{"formula": "Ta7Ge", "sg": "Pm-3, no. 200", "xc": "r2SCAN+rVV10", "cell volume [Å³]": 140.8, "number of atoms in the cell": 8, "volume per atom [Å³]": 17.60}
{"formula": "Cd2Mg2S3Te", "sg": "R3m, no. 160", "xc": "vdW-DF-C09", "unit cell volume (hexagonal axes) [Å³]": 628.4, "number of formula units Z": 3}